DFT results

[DFT (r2SCAN)] monoclinic AgCu2Al5 (space group Cm), neutral copper monovacancy (VCu) (next to 7 Al and 5 Cu), 24-atom cell, from the pure elements: formation energy = 0.97 eV
[MACE-MPA-0 (machine-learned potential)] orthorhombic CoCuAl6 (space group Pmmm), neutral cobalt monovacancy (VCo), 32-atom cell, from the pure elements: formation energy = 1.16 eV
[DFT (PBEsol)] trigonal Hf3Rh2In3 (space group P31m), neutral hafnium antisite on the rhodium site (HfRh), 48-atom cell, from the pure elements: formation energy = 3.43 eV
[r²SCAN+D3(BJ)] CuAlTe2, neutral Te vacancy (site 1 of 2) in a sheet, 36-atom cell, from the pure elements: formation energy = 1.62 eV
[r²SCAN+rVV10] hexagonal Li2Ba2AgAsTe2 (space group P6_3/mmc), neutral tellurium monovacancy (VTe), Te-rich: formation energy = 4.49 eV
[DFT (r2SCAN)] monoclinic LaZnF5 (space group C2/c), neutral lanthanum monovacancy (VLa), 28-atom cell, from the pure elements: formation energy = 19.02 eV
[DFT (PBEsol)] orthorhombic LiPr2Ir2 (space group Immm), neutral praseodymium monovacancy (VPr), Pr-rich: formation energy = 3.25 eV
[DFT (r2SCAN)] monoclinic Ca4SiN4 (space group P2_1/c), neutral nitrogen monovacancy (VN), N-rich: formation energy = 3.33 eV
[DFT (r2SCAN)] tetragonal Mg2Rh5AlB2 (space group P4/mbm), neutral magnesium monovacancy (VMg), Mg-rich: formation energy = 3.06 eV
[r²SCAN+rVV10] trigonal HfNbPtS6 (space group P3m1), neutral platinum antisite on the niobium site (PtNb), 36-atom cell, from the pure elements: formation energy = 2.98 eV
[hybrid DFT (HSE06)] trigonal CdHg5Te6 (space group P3m1), neutral tellurium monovacancy (VTe) (site 5 of 6), 36-atom cell, from the pure elements (remark: doubtful: it includes the strain energy of another functional's geometry): formation energy = 1.59 eV
[r²SCAN+rVV10] tetragonal CaCoSi (space group P4/nmm), neutral silicon monovacancy (VSi), Si-rich: formation energy = 3.57 eV
[MACE-MPA-0 (machine-learned potential)] rhombohedral Zr4C2NO (space group R-3m), neutral interstitial hydrogen (H_i), 32-atom cell, from the pure elements: formation energy = 0.64 eV
[hybrid DFT (HSE06)] triclinic Ca3Au4Zn7 (space group P-1), neutral zinc antisite on the gold site (ZnAu) (5-fold site), 28-atom cell, from the pure elements (remark: doubtful: it includes the strain energy of another functional's geometry): formation energy = 0.95 eV
[optB88-vdW] tetragonal Zr3Pt4Sb4 (space group I-42m), neutral antimony monovacancy (VSb) (8-fold site), 33-atom cell, from the pure elements (remark: doubtful: it includes the strain energy of another functional's geometry): formation energy = 4.20 eV
[r²SCAN+D4] triclinic In7N6As (space group P1), neutral indium monovacancy (VIn) (site 1 of 7), 28-atom cell, from the pure elements: formation energy = 1.93 eV